DFT results

tetragonal Ca2CoOsO6 (No. 87) by BEEF-vdW (remark: another spin order may be lower) -> net moment 4.50 μB/formula unit
trigonal HfW2C3 (No. 164) by r2SCAN meta-GGA -> net moment 0.00 μB/formula unit
orthorhombic V3Ge4Si2 (No. 21) by r2SCAN meta-GGA (remark: the magnetic order is undecided) -> net moment 0.98 μB/formula unit
trigonal BaBe13 (No. 147) by r2SCAN meta-GGA -> net moment 0.18 μB/formula unit
monoclinic NbTe2Cl6 (No. 12) by r2SCAN+rVV10 -> net moment 0.00 μB/formula unit
cubic V6GeGa (No. 200) by LAK (remark: other calculations of this phase find no net moment) -> net moment 2.44 μB/formula unit
cubic CsRbSn4 (No. 216) by r2SCAN meta-GGA -> net moment 0.00 μB/formula unit
trigonal NiSn2Te3 (No. 164) by r2SCAN+rVV10 -> net moment 0.00 μB/formula unit
orthorhombic Lu5Fe2C7 (No. 65) by DFT (PBE) -> net moment 0.00 μB/formula unit
tetragonal Sr4TlV3O12 (No. 139) by r2SCAN meta-GGA (remark: another spin order may be lower) -> net moment 2.0 μB/formula unit
rock-salt CrN (No. 225) by PBEsol+SOC (remark: not the ground state) -> net moment 1.85 μB/formula unit
monoclinic KY(CO3)2 (No. 15) by r2SCAN meta-GGA -> net moment 0.00 μB/formula unit
WHf2VO8 (C222) by DFT (PBEsol) (remark: another spin order may be lower) -> net moment 2.93 μB/formula unit
rhombohedral CaRhF6 (No. 148) by vdW-DF-cx -> net moment 0.98 μB/formula unit
orthorhombic Ruddlesden–Popper La4Ni3O10 (No. 64) by r2SCAN+rVV10 -> net moment 4.00 μB/formula unit
tetragonal NpCuPO (No. 129) by BLYP+U (remark: other calculations of this phase find no net moment) -> net moment 3.29 μB/formula unit
CoNi2Ga3 (P-3m1) by r2SCAN meta-GGA -> net moment 0.00 μB/formula unit
orthorhombic NiAuF (No. 31) by r2SCAN meta-GGA -> net moment 0.00 μB/formula unit
Hg8Cd3MoTe12 (P1) by r2SCAN+rVV10 -> net moment 0.00 μB/formula unit
orthorhombic Sc2ZrTaOs3Ir (No. 25) by r2SCAN meta-GGA -> net moment 0.00 μB/formula unit
monoclinic La2Co2Ni (No. 12) by r2SCAN meta-GGA -> net moment 0.00 μB/formula unit
tetragonal Ac2PbSe (No. 123) by r2SCAN+rVV10 -> net moment 0.00 μB/formula unit
cubic Sr2LuFeO6 (No. 225) by DFT (PBEsol) (remark: not the ground state) -> net moment 3.0 μB/formula unit
tetragonal Ag4Co (No. 87) by r2SCAN meta-GGA (remark: another spin order may be lower) -> net moment 1.96 μB/formula unit